crystal, space group, method, C11 [GPa], C12 [GPa], C13 [GPa], C33 [GPa], C44 [GPa], C15 [GPa]
MnSnWO6, P-31c, r2SCAN+U, 273, 138, 67.3, 138, 41.9, -4.9